DFT results

According to BEEF-vdW, HfSnPtSe6 (P312, no. 149) has a unit cell volume of 252.9 Å³ and a number of formula units Z of 1.
At the r²SCAN+D4 level, Al5P3Sb2 (I-4m2, no. 119) shows a cell volume of 471.3 Å³ and a number of formula units Z of 2.
At the DFT-PBEsol level, CuBiO3 (P2_1/c, no. 14) shows a unit cell volume (Z = 4) of 268.7 Å³ and a volume per atom of 13.43 Å³.
At the PET-MAD-S 1.6 (machine-learned potential) level, Sn2NF4Br (Pmmm, no. 47) shows a unit cell volume of 168.7 Å³ and a number of atoms in the cell of 8.
According to DFT (LDA), B2NP (P3m1, no. 156) has a unit cell volume of 34.04 Å³, a number of atoms in the cell of 4 and a volume per atom of 8.511 Å³.
According to rigid-ion Morse (force field), SrZrO3 (Imma, no. 74) has a volume of the unit cell (Z = 4) of 282.0 Å³.
At the DFT-PBE level, GeSi2O6 (C222, no. 21) shows a unit-cell volume (18 atoms) of 270.5 Å³.
At the DFT-r2SCAN level, Ir2Au3 (P2_1/c, no. 14) shows a volume of the conventional unit cell of 1302 Å³ and a number of formula units Z of 16.
At the PW91 level, RuIr (P4/mmm) shows a unit cell volume (Z = 1) of 28.25 Å³ and a volume per atom of 14.13 Å³.
According to SevenNet-0+D3(BJ) (machine-learned potential), Ga4TeSe3 (P2/m, no. 10) has a cell volume V of 414.7 Å³, a number of formula units Z of 2 and a volume per atom of 25.92 Å³.
At the DFT-r2SCAN level, Ti2Co2NiCuZnIn (P4/nmm) shows a unit-cell volume of 214.1 Å³ and a number of atoms in the cell of 16.
At the r²SCAN+rVV10 level, C16H16ClNO2S (P-1, no. 2) shows a conventional cell volume (74 atoms) of 720.0 Å³.
According to DFT-r2SCAN, ZrSiSb (Pnma) has a cell volume of 247.0 Å³, a number of formula units Z of 4 and a volume per atom of 20.58 Å³.
According to DFT-HSE06, Ti3Pt2NiGe3 (Imm2) has a unit cell volume of 297.2 Å³ and a number of formula units Z of 2.
According to DFT-r2SCAN, BaPtSi (P213) has a unit cell volume of 297.6 Å³, a number of atoms in the cell of 12 and a volume per atom of 24.80 Å³.
According to r²SCAN+rVV10, Cs2SiAs2 (Ibam, no. 72) has a volume of the unit cell of 699.0 Å³ and a number of formula units Z of 4.
At the DFT (LDA) level, BaPbZr2O6 (Cmmm, no. 65) shows a cell volume V of 279.9 Å³ and a number of formula units Z of 2.
According to DFT-r2SCAN, NbZrO4 (Pmn2_1, no. 31) has a conventional cell volume of 148.8 Å³ and a number of formula units Z of 2.
According to DFT-r2SCAN, UNiAs2 (P4/nmm, no. 129) has a volume of the conventional unit cell (8 atoms) of 146.2 Å³.
According to DFT-r2SCAN, CrNi3Rh4 (Pmma, no. 51) has a unit cell volume of 201.8 Å³ and a number of atoms in the cell of 16.
According to HSE06+D3, CF4 (Cmc2_1, no. 36) has a unit cell volume of 275.6 Å³ and a number of atoms in the cell of 20.
According to DFT-PBEsol, Sc2AlInN4 (Pmm2, no. 25) has a cell volume of 87.33 Å³ and a number of formula units Z of 1.
According to DFT-r2SCAN, BaSrZn2Ge2 (P-3m1, no. 164) has a cell volume of 155.9 Å³ and a number of formula units Z of 1.
According to r²SCAN+D3(BJ), SrHg3Ga (I4mm) has a unit cell volume (Z = 2) of 247.9 Å³ and a volume per atom of 24.79 Å³.
According to PET-OMat-S (machine-learned potential), cubic spinel Zn2SiO4 has a unit-cell volume (Z = 8) of 562.8 Å³.
At the DFT-PBEsol level, CoPt5 (Cmmm, no. 65) shows a volume of the conventional unit cell (12 atoms) of 172.6 Å³.
At the PET-OMat-S (machine-learned potential) level, InPd2BiSb2 (R3m, no. 160) shows a volume of the unit cell (hexagonal axes) of 439.4 Å³, a number of atoms in the cell of 18 and a volume per atom of 24.41 Å³.
According to DFT (LDA), Ti2WRu (Fm-3m, no. 225) has a unit cell volume of 229.8 Å³ and a number of atoms in the cell of 16.
According to DFT-PBEsol, HTaO3 (R-3, no. 148) has a unit cell volume (hexagonal axes, Z = 6) of 339.7 Å³.
According to DFT-HSE06, In2Al2As2PSb (Cm, no. 8) has a cell volume V of 419.8 Å³, a number of formula units Z of 2 and a volume per atom of 26.24 Å³.
According to PET-MAD-S 1.6 (machine-learned potential), CaLa2Al2 (Cmmm) has a volume of the unit cell (10 atoms) of 315.1 Å³.
According to r²SCAN+rVV10, CaThBr6 (C2/m, no. 12) has a cell volume (Z = 2) of 564.2 Å³.